DFT results

the RPA on the bulk modulus (on r2SCAN's orbitals) gives Mo2 Nb3 (space group No. 139) a B0 (RPA) of 212 GPa.